DFT results

crystal	functional	electronic specific heat coefficient γ [mJ/(mol K²)]
tetragonal yttrium disilicide	PBEsol with the coupling to phonons	5.03